* Br$_6$MgMn (space group P312): AM05 (remark: another spin order may be lower) total magnetic moment per formula unit 3.00 μB